DFT results

* ordered Mg0.25Cd0.25Zn0.5Te (I-42m), Li_Mg defect: r2SCAN+rVV10 with HSE06 band edges acceptor level (0/−1) above Ev 0.07 eV, acceptor level (0/−1) below Ec 2.17 eV